G0W0@r2SCAN (with r2SCAN's spin-orbit coupling added) predicts that O3Se (space group R-3c, #167) has a calculated lowest direct G₀W₀ quasiparticle gap including SOC of 2.35 eV and a calculated G₀W₀+SOC gap difference Eg(direct) − Eg(fundamental) of 0.00 eV. G0W0@r2SCAN (with r2SCAN's spin-orbit coupling added) gives ordered ZnTe0.2Se0.8 (space group I-4, #82) a calculated lowest direct G₀W₀ quasiparticle gap including SOC of 2.40 eV and a calculated G₀W₀+SOC gap difference Eg(direct) − Eg(fundamental) of 0.00 eV. G0W0@r2SCAN (with r2SCAN's spin-orbit coupling added) gives AlSb3Sr3 (space group Cmce, #64) a calculated lowest direct G₀W₀ quasiparticle gap including SOC of 1.18 eV and a calculated G₀W₀+SOC gap difference Eg(direct) − Eg(fundamental) of 0.00 eV. G0W0@r2SCAN (with r2SCAN's spin-orbit coupling added) predicts that BiMgO5V (space group P2_1/c, #14) has a calculated lowest direct G₀W₀ quasiparticle gap including SOC of 5.11 eV and a calculated G₀W₀+SOC gap difference Eg(direct) − Eg(fundamental) of 0.04 eV. G0W0@r2SCAN (with r2SCAN's spin-orbit coupling added) gives AlSbSe4 (space group I222) a calculated lowest direct G₀W₀ quasiparticle gap including SOC of 2.76 eV and a calculated G₀W₀+SOC gap difference Eg(direct) − Eg(fundamental) of 0.17 eV. G0W0@r2SCAN (with r2SCAN's spin-orbit coupling added) gives Ba6O18Pb2SnTi3 (space group Cm, #8) a calculated lowest direct G₀W₀ quasiparticle gap including SOC of 2.05 eV and a calculated G₀W₀+SOC gap difference Eg(direct) − Eg(fundamental) of 0.00 eV.